{"compound": "Y2Rh4ZnGa3", "space_group": "P-4m2", "method": "r2SCAN meta-GGA", "unit cell volume (Z = 1) [Å³]": 176.6}
{"compound": "AlB2P3", "space_group": "P3m1", "method": "DFT (PBE)", "unit cell volume (6 atoms) [Å³]": 87.29}
{"compound": "LiCoCl3", "space_group": "P2_1/m", "method": "r²SCAN+U+rVV10", "cell volume V [Å³]": 223.6, "number of atoms in the cell": 10, "volume per atom [Å³]": 22.36}
{"compound": "baddeleyite-type NbNO", "method": "HSE06 hybrid DFT", "unit cell volume [Å³]": 126.7, "number of atoms in the cell": 12}
{"compound": "Cd2TiSnO6", "space_group": "R3", "method": "SevenNet-l3i5 (machine-learned potential)", "cell volume V (hexagonal axes) [Å³]": 389.1, "number of formula units Z": 3, "volume per atom [Å³]": 12.97}
{"compound": "TiMn2", "space_group": "Cmcm", "method": "r2SCAN meta-GGA", "conventional cell volume (Z = 16) [Å³]": 677.3}
{"compound": "Sc2NiGa8", "space_group": "P4/mmm", "method": "r2SCAN meta-GGA", "conventional cell volume [Å³]": 178.9, "number of formula units Z": 1}
{"compound": "D022 NbPd3", "space_group": "I4/mmm", "method": "r²SCAN+SOC", "cell volume V [Å³]": 122.1, "number of atoms in the cell": 8}
{"compound": "FePd2Cu", "space_group": "P4/mmm", "method": "SevenNet-0 (machine-learned potential)", "remark": "doubtful: it relaxed to a cell whose proportions differ from the given one's by over 8%", "cell volume V (Z = 1) [Å³]": 55.57}
{"compound": "Ca3V2O7", "space_group": "I4/mmm", "method": "DFT (PBEsol)", "remark": "doubtful", "unit-cell volume [Å³]": 269.6, "number of formula units Z": 2, "volume per atom [Å³]": 11.23}
{"compound": "NiCo2As2Cl2", "space_group": "Cm", "method": "PET-OMat-S (machine-learned potential)", "unit-cell volume [Å³]": 471.1, "number of atoms in the cell": 28}
{"compound": "Be2SiCN4", "space_group": "I212121", "method": "r2SCAN meta-GGA", "volume of the unit cell (32 atoms) [Å³]": 239.2}
{"compound": "SrTiSiO5", "space_group": "P2_1/c", "method": "HSE06 hybrid DFT", "cell volume [Å³]": 389.4, "number of formula units Z": 4}
{"compound": "Ca2Mg3Ag", "space_group": "P6_3/mmc", "method": "DFT (PBEsol)", "conventional cell volume (Z = 2) [Å³]": 303.0}
{"compound": "BaAgSn", "space_group": "C2", "method": "MACE-MPA-0 (machine-learned potential)", "cell volume [Å³]": 368.3, "number of atoms in the cell": 12}
{"compound": "Mn2Co3Ge", "space_group": "P-3m1", "method": "r2SCAN meta-GGA", "conventional cell volume [Å³]": 68.94, "number of atoms in the cell": 6}